DFT results

## hexagonal Y5AuSn3 [P63/mcm]
r²SCAN results
energy above hull: 15 meV/atom
cohesive energy: 4.64 eV/atom
states at Fermi level: 0.66 per eV per atom
unenhanced Sommerfeld coefficient: 14.04 mJ/(mol K²)
density: 6.81 g/cm³
formation energy with spin-orbit coupling: -0.892 eV/atom